Calculated properties

[optB88-vdW] orthorhombic PbZn₂Te₃ (Imm2): cell volume (12 atoms) = 414.6 Å³
[DFT-LDA] CaMgFeH6 (F-43m): cell volume (Z = 4) = 283.5 Å³
[r2SCAN meta-GGA] hexagonal LaCuGe (P6₃/mmc): cell volume = 132.0 Å³, number of atoms in the cell = 6, volume per atom = 22.00 Å³
[SevenNet-0 (machine-learned potential)] TiZrO4 (R-3m): cell volume (hexagonal axes) = 186.9 Å³, number of formula units Z = 3
[DFT-LDA] monoclinic Na₂ZnS₂ (P2₁/c): cell volume = 399.9 Å³, number of formula units Z = 4
[EAM (force field)] Zr2AgAl (P4/mmm): cell volume (4 atoms) = 82.26 Å³, volume per atom = 20.57 Å³
[SevenNet-l3i5 (machine-learned potential)] galena (PbS): cell volume (Z = 4) = 217.0 Å³, volume per atom = 27.12 Å³
[PET-OMat-S (machine-learned potential)] orthorhombic FeS₂: cell volume = 81.39 Å³, number of formula units Z = 2